Formula  Space group  Functional  Result
half-Heusler ZrIrSb  -  SCAN  unit cell volume (12 atoms) 246.9 Å³
Ti2Ge  P6_3/mmc, #194  HSE06  unit-cell volume (6 atoms) 92.57 Å³; volume per atom 15.43 Å³
CaCo2Ge2  I4/mmm, #139  SevenNet-0 (machine-learned potential)  unit cell volume (Z = 2) 164.5 Å³
CuAu-ordered GaP0.5As0.5  P-4m2, #115  GFN1-xTB (tight binding)  unit-cell volume 92.77 Å³; number of atoms in the cell 4
aluminum  Fmmm, #69  revPBE  unit cell volume 151.4 Å³; number of atoms in the cell 8
CsBaAu2Al  Cmcm, #63  r2SCAN  volume of the unit cell 787.6 Å³; number of formula units Z 4; volume per atom 39.38 Å³
KNiCrF6  F-43m  r2SCAN+U  cell volume 482.0 Å³; number of atoms in the cell 36
LaGa2  Imma  r2SCAN  unit-cell volume 275.0 Å³; number of formula units Z 4
Cd2SSe  P3m1  PBEsol  unit cell volume 105.9 Å³; number of formula units Z 1
CoAuSn4  P4/mmm  r2SCAN  volume of the conventional unit cell (Z = 1) 132.9 Å³
In3AlGa2N6  P31m, #157  GFN1-xTB (tight binding)  conventional cell volume 179.1 Å³; number of formula units Z 1; volume per atom 14.92 Å³
AgGaSn  I4mm  PBEsol  cell volume V (6 atoms) 119.8 Å³
RbK2LaBr6  R3, #146  optB88-vdW  conventional cell volume (hexagonal axes) 1214 Å³; number of formula units Z 3
LuAu3O6  C2/m, #12  r2SCAN  unit cell volume (Z = 2) 278.0 Å³
Ru2RhNiAl4  Pmm2, #25  PET-OMat-S (machine-learned potential)  unit cell volume 105.5 Å³; number of atoms in the cell 8
Hf2ZrB6  R-3m  PBEsol  volume of the unit cell (hexagonal axes) 266.0 Å³; number of atoms in the cell 27
Ca2InCl5  Cmcm, #63  r2SCAN+rVV10  cell volume (Z = 4) 910.7 Å³
zinc-blende cadmium selenide  -  LDA  cell volume (8 atoms) 215.2 Å³
ZrTiSiGe  Pm  LDA  unit-cell volume (8 atoms) 129.5 Å³; volume per atom 16.18 Å³
Tl2PtSnSe4  I4/mcm, #140  r2SCAN+rVV10  conventional cell volume (Z = 4) 865.3 Å³; volume per atom 27.04 Å³
beryllium telluride  F-43m, #216  PET-MAD-S 1.6 (machine-learned potential)  volume of the unit cell (Z = 4) 181.3 Å³
CsCl-type ruthenium aluminide  -  r2SCAN  volume of the unit cell 26.52 Å³; number of formula units Z 1; volume per atom 13.26 Å³
Au4Ag5  I4/mmm, #139  EAM (force field)  cell volume (18 atoms) 303.5 Å³
ScGa2AlN4  P-42m  PBE+rVV10L  unit cell volume 96.70 Å³; number of atoms in the cell 8
Li2PdBr6  P-31m  vdW-DF2  unit cell volume (9 atoms) 253.3 Å³
BaSrLi2S2F2  P4mm  LDA  unit cell volume 139.9 Å³; number of atoms in the cell 8
V2GaB  R3m  PBEsol  cell volume V (hexagonal axes) 147.1 Å³; number of formula units Z 3; volume per atom 12.26 Å³
InPbTe2  P4/mmm, #123  PET-OMat-S (machine-learned potential)  unit cell volume (Z = 1) 134.1 Å³; volume per atom 33.52 Å³
SrTiN2  P4/nmm, #129  PBE  cell volume (Z = 2) 117.6 Å³; volume per atom 14.70 Å³
LiMgInCl6  P-31c, #163  r2SCAN  unit-cell volume 409.7 Å³; number of atoms in the cell 18
TiMo7  P2/m, #10  PET-OMAD-S (machine-learned potential)  volume of the unit cell (8 atoms) 122.4 Å³
rhombohedral aluminium carbide  R-3m, #166  PBEsol  cell volume V (hexagonal axes, Z = 3) 241.2 Å³